First-principles data

crystal; symmetry; method; result
Ta₂Co₂AlAs; Pmn2₁; HSE; "unit cell volume 180.5 Å³; number of formula units Z 2"
Cs2Mg5(BF4)12; P-1; r²SCAN; "unit cell volume 1056 Å³; number of formula units Z 1; volume per atom 15.76 Å³"
Co₄GeTi; P6̄m2; GGA-PBE; "unit cell volume 70.76 Å³; number of formula units Z 1; volume per atom 11.79 Å³"
radium oxide (RaO); Fm3̄m; r²SCAN; "unit cell volume 188.3 Å³; number of formula units Z 4"
VCoGe; Pnma; GGA-PBEsol; "unit cell volume 149.2 Å³; number of formula units Z 4"
Li2NdDyO2Se2; P4mm; r²SCAN; "unit cell volume 140.4 Å³; number of atoms in the cell 8"
scheelite-type zirconium orthogermanate; -; HSEsol; unit cell volume (Z = 4) 244.1 Å³
CdMnGa₄S₈; P4̄; r²SCAN+rVV10; unit cell volume (14 atoms) 306.7 Å³
alpha-PbO2-type tin(IV) oxide; -; PET-MAD-S 1.6 (machine-learned potential); "unit cell volume 142.5 Å³; number of formula units Z 4"
TiTa₂C₃; C2/m; r²SCAN+SOC; "unit cell volume 129.5 Å³; number of formula units Z 2"
ScLiSSe; R3m; optB88-vdW; "unit cell volume (hexagonal axes) 254.9 Å³; number of atoms in the cell 12; volume per atom 21.24 Å³"
Eu₂Al₂GeS₇; P4̄2₁m; PBE+U; "unit cell volume (24 atoms) 601.0 Å³; volume per atom 25.04 Å³"